DFT results

Formula; Symmetry; Theory; Remark; Calculated band gap [eV]
LaBiO2Br2; P4mm; DFT (PBEsol); -; 2.1
RhSbS; Pmn2_1, #31; r2SCAN meta-GGA; doubtful: the gap is so narrow that the bands may be crossed or inverted; 0.1